DFT results

BiTi₂O₆ (space group P3̄1m); PET-MAD, harmonic, at constant volume, on a structure that the potential relaxed and DFT didn't; harmonic heat capacity at 298 K by a learned potential: 171.9 J/(mol K)
InAl3O6 (space group C2/c); PET-MAD, harmonic, at constant volume, on a structure that the potential relaxed and DFT didn't; harmonic heat capacity at 298 K by a learned potential: 169 J/(mol K)
ordered Sc₀.₇₅In₀.₂₅N (space group P4/nmm); PET-MAD, harmonic, at constant volume, on a structure that the potential relaxed and DFT didn't; harmonic heat capacity at 298 K by a learned potential: 38.8 J/(mol K)
TiO₂ (space group P4₂/mnm); a learned potential, harmonic, at constant volume, without any electrons' part, on a structure that the potential relaxed and DFT didn't; harmonic heat capacity at 298 K by a learned potential: 55.5 J/(mol K) [experiment: heat capacity 13.16 cal/(mol K) (rutile, 298 K)]
Sc₂Ir₂B (space group C2/m); PET-MAD, harmonic, at constant volume, on a structure that the potential relaxed and DFT didn't; harmonic heat capacity at 298 K by a learned potential: 107.5 J/(mol K)
PbS2 (space group R-3m); a learned potential, harmonic, at constant volume, without any electrons' part, on a structure that the potential relaxed and DFT didn't; harmonic heat capacity at 298 K by a learned potential: 69.6 J/(mol K)
AuScO2 (space group P63/mmc); a learned potential, harmonic, at constant volume, on a structure that the potential relaxed and DFT didn't; harmonic heat capacity at 298 K by a learned potential: 78.4 J/(mol K)
Ta₇NiSi₄ (space group Amm2); a learned potential, harmonic, at constant volume, without any electrons' part, on a structure that the potential relaxed and DFT didn't; harmonic heat capacity at 298 K by a learned potential: 268 J/(mol K)
Y3Pd2 (space group R-3); a learned potential, harmonic, at constant volume, on a structure that the potential relaxed and DFT didn't; harmonic heat capacity at 298 K by a learned potential: 121.5 J/(mol K)
TaVO₅ (space group P2₁/c); a learned potential, harmonic, at constant volume, on a structure that the potential relaxed and DFT didn't; harmonic heat capacity at 298 K by a learned potential: 129.5 J/(mol K)
Ga₂Ge₇ (space group R3̄m); PET-MAD, harmonic, at constant volume, on a structure that the potential relaxed and DFT didn't; harmonic heat capacity at 298 K by a learned potential: 208.8 J/(mol K)
Sc₅Hf₃N₈ (space group R3̄m); a learned potential, harmonic, at constant volume, without any electrons' part, on a structure that the potential relaxed and DFT didn't; harmonic heat capacity at 298 K by a learned potential: 299 J/(mol K)
PbMg₈Cd₇O₁₆ (space group P1̄); a learned potential, harmonic, at constant volume, on a structure that the potential relaxed and DFT didn't; harmonic heat capacity at 298 K by a learned potential: 662 J/(mol K)
Ba₂LaAuO₆ (space group R3̄), element: Au; a learned potential, harmonic, at constant volume, on a structure that the potential relaxed and DFT didn't; harmonic heat capacity at 298 K by a learned potential: 204 J/(mol K)
Na₆Fe₃P₄O₁₆ (space group P1̄); a learned potential, harmonic, at constant volume, without any electrons' part, on a structure that the potential relaxed and DFT didn't; harmonic heat capacity at 298 K by a learned potential: 513 J/(mol K)
V2NiCu (space group P21/m); PET-OMat, harmonic, at constant volume, on a structure that the potential relaxed and DFT didn't; harmonic heat capacity at 298 K by a learned potential: 92.0 J/(mol K)